r2SCANh run on rhombohedral B5AlN4P2 (space group R3, #146) finished: volume of the unit cell (hexagonal axes, Z = 3) = 320.1 Å³
r2SCAN+U+rVV10 run on monoclinic BiMnBr5 (space group C2/c, #15) finished: volume of the conventional unit cell = 981.7 Å³, number of atoms in the cell = 28, volume per atom = 35.06 Å³